DFT results

crystal  functional  spacing [Å]
RuAl(110)/MoN(0001) (δ-MoN type) interface  r²SCAN+rVV10  1.38
Ta(110)/Al2O3(100) (β-gallia structure) interface  r²SCAN+rVV10  2.43
CuZn(110) on Si3N4(0001) (β-silicon nitride structure)  r²SCAN+rVV10  1.62
Al3Sc(111)/Pt2Si(101) (ThH2 type) interface  r²SCAN+rVV10  1.35